{"compound": "tetragonal BiMnO4", "space_group": "I4_1/amd, No. 141", "method": "r2SCAN+U", "log moment slope with log volume": 0.01, "hydrostatic bulk modulus [GPa]": 110}
{"compound": "ScHf2NbCo8", "space_group": "R3m", "method": "r2SCAN", "log moment slope with log volume": 1.65, "hydrostatic bulk modulus [GPa]": 178}
{"compound": "Ca8GaGe2", "space_group": "C2/m", "method": "r2SCAN", "log moment slope with log volume": 0.91, "hydrostatic bulk modulus [GPa]": 27.2}
{"compound": "monoclinic Co2MnTe6", "space_group": "C2/m, No. 12", "method": "r2SCAN+rVV10", "log moment slope with log volume": 0.45, "hydrostatic bulk modulus [GPa]": 37.7}